First-principles data

According to r2SCAN+rVV10, Ba₂SrAs₂ (P2₁/c) has a hole effective mass at 11 degrees from the direction perpendicular to the ab plane of 1.1 m0, a b-axis hole effective mass of 1.6 m0 and a hole eff. mass (11° from a) of 6.1 m0.

According to r2SCAN+rVV10, C₁₁H₁₅N₅S (P1̄) has a hole effective mass at 15° from the b axis of 3.1 m0, a hole eff. mass (22° from a) of 5.3 m0 and a hole effective mass at 6 degrees from the direction perpendicular to the ab plane of 18 m0.

According to r2SCAN+rVV10, C₅H₁₂CuN₂O₄ (P1̄) has a hole mass along an axis tilted 20° from [101̄] of 49 m0.

At the DFT-r2SCAN level, Hf₂FePdBi₂ (I4̄2d) shows an in-plane (ab) hole effective mass of 1.3 m0 and a hole effective mass along [001] of 3.4 m0.